First-principles data

Calculations on La4SiBiTe2 (space group P2/m) with r²SCAN+rVV10 yield a formation energy of -1.49 eV/atom.
With DFT (r2SCAN), we obtain for C$_{6}$CrSi$_{4}$Ti (space group Pmm2, #25) a lowest optical phonon at the zone centre (negative if imaginary) of 122.4 cm⁻¹.
With DFT (r2SCAN), we obtain for B$_{4}$DyOs (space group Pbam, #55) a states at Fermi level with spin-orbit coupling of 0.14 per eV per atom.
Calculations on Cu$_{2}$PS$_{4}$ (space group I$\bar{4}$2m, #121) with SevenNet-l3i5 (machine-learned potential) yield a lowest optical phonon at the zone centre (negative if imaginary) of 68.73 cm⁻¹.
Calculations on Ba$_{2}$BiN$_{6}$Sc (space group P4/mmm, #123) (2 + 2 superlattice) with PET-MAD-S 1.6 (machine-learned potential) yield a formation energy of 0.29 eV/atom.
Calculations on Ba$_{3}$Cu$_{2}$F$_{2}$O$_{4}$ (space group I4/mmm, #139) with DFT (r2SCAN) yield a rms displacement along one axis at 0 K (Ba) of 0.036 Å, a rms displacement along one axis at 0 K (Cu) of 0.039 Å, a rms displacement along one axis at 0 K (O) of 0.060 Å and a rms displacement along one axis at 0 K (F) of 0.075 Å.
With DFT (r2SCAN), we obtain for AlGaZn$_{2}$ (space group C2/m, #12) (remark: metallic, and in good metals electrons carry most of the heat) a bulk over shear modulus of 4.07, a longitudinal sound speed of 4.23 km/s, a transverse sound speed of 1.82 km/s, a mean sound speed of 2.06 km/s, a Debye temperature of 246 K and a minimum lattice thermal conductivity of 0.71 W/(m K).
With DFT (PBEsol), we obtain for the (11$\bar{2}$0) face of Pb$_{2}$SSnTe$_{2}$ (space group P$\bar{3}$m1, #164) (8.8 Å film) a surface ionization energy of 4.52 eV.
Calculations on HfInSSe (space group R3m, #160) with vdW-DF (remark: doubtful: it includes the strain energy of another functional's geometry) yield a formation energy of -1.17 eV/atom.
With hybrid DFT (HSE06), we obtain for SrScO(BO3) (space group Pnma) an electronic permittivity of 3.14, a refractive index of 1.77, a birefringence of 0.034, a reflectance below the gap of 0.078 and an electronic polarisability of 8.72 Å³ per formula unit.
Calculations on CdHgTe$_{2}$ (space group I$\bar{4}$2d, #122) with r²SCAN+rVV10 (remark: without LO-TO splitting) yield a highest zone-center phonon of 153 cm-1.
With r²SCAN+U, we obtain for As$_{3}$FeO$_{9}$ (space group Cc, #9) an electron effective mass of 32.00 m_e.